Calculated properties

Sc₄Ru₇Ge₆ (Im-3m, no. 229); r²SCAN; intermediate principal plasma energy normalized to the largest: 1; solar-weighted absorptance of a planar surface: 45 %; luminous transmittance in daylight (10 nm film): 19 %; plasmonic figure of merit −ε′/ε″ at 300 nm: 0.407; R(300 nm): 56 %; difference in %R between polarizations (λ = 300 nm): 0 points
Li₂PbTiCl₈ (P-1, no. 2); r2SCAN+rVV10; m*_DOS (electrons): 9.0 m0; effective density of states for electrons at T = 300 K: 6.8e+20 cm^-3; energy separation to the next conduction band: 0.08 eV; hole mass: 1.2 m0; effective hole mass for density of states calculations: 3.3 m0; valence band effective density of states Nv at 300 K: 1.5e+20 cm^-3
RuPt₅ (Cmmm, no. 65); HSE06; formation energy per atom: 0.03 eV per atom
ordered Cd₀.₂Hg₀.₄Zn₀.₄S (R3m, no. 160), P = 8 GPa; M06; calculated lowest direct band-gap energy E_dir: 2.263 eV
Y₃MoO₆ (R-3, no. 148); a search for hops corrected in HSE06 (with a learned potential, which alone relaxed some or all structures); HSE06 migration barrier of interstitial Cu along the lowest-energy path: 0.946 eV
La₆AmO₁₂ (R-3, no. 148); r²SCAN; number of 5f electrons per americium atom in filled states: 5.7; occupied Am 5f band center relative to the valence band maximum: -1.57 eV; number of 2p electrons per oxygen atom in filled states: 4.7; occupied O 2p band center relative to the valence band maximum: -1.64 eV
ordered Cs₀.₅Na₀.₅SH (I4/m, no. 87); r²SCAN; electron eff. mass (ab plane): 0.41 m0; electron effective mass me* along the c direction: 0.40 m0
SrScInO₄ (Pmc2₁, no. 26); HSE06; calculated lowest direct bandgap: 4.85 eV; calculated Eg^SOC: 4.77 eV
Pu(BF₄)₃ (P6₃/m, no. 176); r²SCAN; size of the spin moment per plutonium atom with spin-orbit interaction included: 4.37 μ_B; total spin mag. moment incl. SO coupling: 4.85 μB per formula unit
Li₃Ir₂H₉ (P6₃/mmc, no. 194); r²SCAN; cohesive energy Ec including the spin-orbit interaction: 3.10 eV per atom
ordered Ba₁.₅Ca₀.₅Sn (Ibam, no. 72); r²SCAN; electron effective mass along the a axis: 0.15 m0; electron effective mass me* along the c direction: 0.18 m0; me*[010]: 1.1 m0
CaRh₆In₅ (Cmmm, no. 65); r²SCAN; ħω_p (intraband, unscreened): 3.91 eV; lowest of the three principal unscreened plasma energies: 3.56 eV; lowest plasmon excitation energy: 12.64 eV; solar absorptance αs (opaque): 46 %; visible light transmittance of a 10 nm film: 27 %; energy width ΔE of the hyperbolic window: 0.00 eV
Hf2Ga3 (Fdd2); r²SCAN; smallest gallium–gallium separation d_min: 2.58 Å; shortest Hf–Ga bond length: 2.78 Å
Tl₃BrCl₂ (Immm, no. 71); r2SCAN+rVV10; mh* along b: 0.39 m0; hole eff. mass (a direction): 0.49 m0; hole effective mass along c: 0.51 m0
RhSe₂ (rhodium diselenide) (Pnma, no. 62); r²SCAN; ρλ product along the least favorable axis: 199 ×10⁻¹⁶ Ω m²
AgBi₆O₄(PO₄)₄ (P-1, no. 2); r²SCAN; C11: 133 GPa; C12: 34.4 GPa; C13: 46.9 GPa; C22: 147 GPa; C23: 49.0 GPa; C33: 87.8 GPa
Hf4CoRh3 (I4/mmm); r²SCAN; density of states at the Fermi level with spin-orbit coupling: 0.73 per eV per atom; cohesive energy Ec including the spin-orbit interaction: 6.33 eV per atom
La₂BiN (P4/nmm, no. 129); r2SCAN+rVV10; solar absorptance αs (opaque): 64 %; visible light transmittance of a 10 nm film: 38 %; energy width ΔE of the hyperbolic window: 0.00 eV; average interband dielectric loss factor ε″ over the 800–2500 nm band: 5.4
CuSeS₃ (P1, no. 1); r2SCAN+rVV10; volume per atom: 22.6 A^3/atom
Pt₇Sn₃ (C2/m, no. 12), 119Sn Mössbauer effect; r²SCAN; mean isomer shift δ with respect to CaSnO₃ or SnO₂: 1.50 mm/s
corundum (alumina), Cl replacing O complexed with C replacing Al; HSE06 (remark: C_Al–Cl_O(-2) can rearrange into a lower defect; C_Al–Cl_O(-2) has rearranged away from the named sites; C_Al–Cl_O can rearrange into a lower defect); trap level Et − Ev (0/2−): 5.34 eV; trap depth Ec − Et (0/2−): 2.76 eV
YScMgAg (F-43m, no. 216); r²SCAN; ħω_p (intraband, unscreened): 3.96 eV; lowest plasmon excitation energy: 11.16 eV; plasmonic figure of merit −ε′/ε″ at 633 nm: 0.09; solar absorptance αs (opaque): 46 %; visible light transmittance of a 10 nm film: 43 %; average interband dielectric loss factor ε″ over the 800–2500 nm band: 22
Sr₄Nb₂O₉ (P6₃/m, no. 176), n-type carriers; HSE06 + SOC; thermoelectric power at 600 K and a carrier density of 1e+18 cm⁻³: -703 μV K⁻¹; thermoelectric power at 600 K and a carrier density of 1e+19 cm⁻³: -505 μV K⁻¹; thermoelectric power at 600 K and a carrier density of 1e+20 cm⁻³: -311 μV K⁻¹; thermoelectric power at 600 K and a carrier density of 1e+21 cm⁻³: -136 μV K⁻¹
LaNbO4 (Cmc21); r2SCANh, of the electrons alone, at long wavelengths; optical birefringence: 0.077; refr. index: 2.172 [experimental value: LaNbO4 (fergusonite, C2/c): refractive index 2.077 (single crystal, least principal value)]
Zr₃Cu (P4/mmm, no. 123); r²SCAN; maximum phonon frequency: 209 cm^-1; ⟨ωph⟩: 132 cm^-1; equivalent Debye temperature for the first phonon frequency moment: 253 K; largest gap in the phonon spectrum: 0 cm^-1; vibrational zero-point energy: 24.6 meV per atom; mass-specific isochoric heat capacity at 298 K: 0.285 kJ/(kg K)
W(110) bonded to CoSi(110) (FeSi type); r2SCAN+rVV10; work of separation: 4.37 J m-2; interfacial work of adhesion (bounded above by 2γ of the metal): 4.37 J m-2; Young's contact angle: 83 °; equilibrium interfacial distance d0: 1.79 Å
Y₂AgP₂O (C2/m, no. 12); HSE06; calculated energy gap: 0.34 eV
RuAl₂(101) [Fddd] on top of AgAlS₂(110) [I-42d]; r2SCAN+rVV10 with HSE06 band edges; VBM of RuAl₂ relative to AgAlS₂: 2.25 eV; CBM of RuAl₂ relative to AgAlS₂: -0.35 eV
Rb₂Pt₃ZrS₆ (Fmmm, no. 69); r²SCAN; E above hull: 0.0 meV per atom; crystal binding energy relative to isolated atoms: 4.69 eV per atom; ρ_calc: 5.82 g cm⁻³; E_form (SOC): -1.176 eV per atom
L21 Rh₂CuSn; r²SCAN; Eliashberg coupling constant λ: 0.10; relative contribution of the three lowest phonon branches to λ: 54 %; superconducting critical temperature Tc: 0.00 K; anisotropic Tc: 0.00 K; phonon-enhanced Sommerfeld coefficient: 4.2 mJ/(K² mol of formula units); Fermi-level density of states g(EF) summed over spin: 0.40 per eV per atom
Re2IrNi3Ga2 (P-4m2), on the lattice of Mn2IrNi3Ga2; PBEsol+DMFT; largest screened d-shell local moment in the paramagnetic phase: 0.097 μ_B; largest unscreened (instantaneous) d-shell local moment: 1.024 μ_B; quasiparticle mass enhancement 1/Z: 1.111
MgZrNi₂Sb₂ (I-42d, no. 122); r²SCAN; hole effective mass in the ab plane: 0.45 m0; hole effective mass along c: 0.42 m0